DFT results

compound	space group	theory	electric field gradient V_zz at Si [×10²¹ V/m²]
La4InSi	P21/m	r2SCAN	1.93